| formula | space group | theory | remark | mixing enthalpy with respect to C2/m Sc2Ge2O7 and C2/m Sc2Ti2O7 [meV atom⁻¹] |
|---|---|---|---|---|
| Sc2TiGeO7 | Cm | r²SCAN | doubtful: the cell and its end members may not have kept one structure | -4.697 |